Calculations on silica (SiO2) in Ibam with PET-OMat-S (machine-learned potential) yield a conventional cell volume of 495.5 Å³ and a number of formula units Z of 12. With GGA-PBEsol, we obtain for K2SiAsP in Ima2 a unit cell volume of 554.8 Å³, a number of atoms in the cell of 20 and a volume per atom of 27.74 Å³. Calculations on TaMoRu3Co3 in Pm with GGA-PBE yield a conventional cell volume (Z = 1) of 105.6 Å³. Calculations on Mg3O2Se in Cmc21 with r²SCAN+rVV10 yield a conventional cell volume (Z = 4) of 362.6 Å³. With rigid-ion Morse (force field), we obtain for titanium tin oxide (Ti2SnO6) in C222 a volume of the conventional unit cell (Z = 2) of 372.7 Å³ and a volume per atom of 20.71 Å³. Calculations on cesium nickel iodide (Cs3Ni2I7) in I4/mmm with r²SCAN+U yield a cell volume V (24 atoms) of 970.3 Å³. With rVV10, we obtain for Ti2WSeTe5 in Cm a unit cell volume of 483.1 Å³ and a number of formula units Z of 2. Calculations on ZrAu4 in I4/m with GGA-PBEsol yield a conventional cell volume of 175.4 Å³ and a number of atoms in the cell of 10. Calculations on calcium lanthanum silicide (Ca2LaSi4) in Immm with r²SCAN yield a unit-cell volume of 317.7 Å³, a number of formula units Z of 2 and a volume per atom of 22.69 Å³. With r²SCAN, we obtain for the Pd-Cu-Zn compound Pd6CuZn2 in Fmmm a unit cell volume (36 atoms) of 507.5 Å³. Calculations on SnI2Cl6 in Cm with rev-vdW-DF2 yield a unit cell volume (18 atoms) of 655.4 Å³. Calculations on rock salt rubidium fluoride in Fm-3m with rVV10 yield a cell volume (Z = 4) of 178.6 Å³ and a volume per atom of 22.33 Å³. Calculations on cubic Sc3In with r²SCAN yield a unit cell volume of 92.64 Å³ and a number of atoms in the cell of 4. With r²SCAN+U, we obtain for MgFe2O4 in Fd-3m a unit-cell volume of 607.0 Å³, a number of atoms in the cell of 56 and a volume per atom of 10.84 Å³. With r²SCAN, we obtain for Cu3Si in Pmmm a volume of the unit cell (4 atoms) of 47.05 Å³ and a volume per atom of 11.76 Å³. Calculations on cesium mercury scandium selenide (CsHgScSe3) in Cmcm with HSEsol yield a unit cell volume of 690.2 Å³, a number of formula units Z of 4 and a volume per atom of 28.76 Å³. Calculations on cadmium boride (CdB2) in P6/mmm with OFR2 yield a unit cell volume of 33.49 Å³ and a number of formula units Z of 1. With LDA, we obtain for Ga2AlP2As in I-4m2 a unit cell volume of 249.5 Å³, a number of formula units Z of 2 and a volume per atom of 20.79 Å³. With PBE+D3(BJ), we obtain for PdTa2S3Se3 in Cm a unit-cell volume of 359.1 Å³ and a number of atoms in the cell of 18. Calculations on the Hf-Rh-Au compound Hf2RhAu3 in P4mm with MS2 yield a unit-cell volume (Z = 1) of 103.8 Å³. With r²SCAN, we obtain for GaBNAs in Pmm2 a cell volume of 54.35 Å³ and a number of formula units Z of 1. Calculations on BaHgO2 in Pnnm with r²SCANh yield a cell volume of 167.6 Å³ and a number of formula units Z of 2. With MACE-MPA-0 (machine-learned potential), we obtain for gallium arsenide (GaAs) in P63/mmc a unit cell volume (4 atoms) of 78.01 Å³. Calculations on CoRhPtNi in Pmmm with r²SCAN yield a conventional cell volume of 51.87 Å³ and a number of atoms in the cell of 4.